First-principles data

* IrICl2 (Cmcm): r2SCAN+rVV10 magnetic moment per formula unit 0.00 μB
* trigonal SrGaSnH (P3m1): r2SCAN+rVV10 magnetic moment per formula unit 0.00 μB
* monoclinic AgSbS$_2$ (C2/c): HSE06 magnetic moment per formula unit 0.00 μB
* cubic Ni$_2$MnTl (Fm$\bar{3}$m): PBE (remark: another spin order may be lower) magnetic moment per formula unit 4.29 μB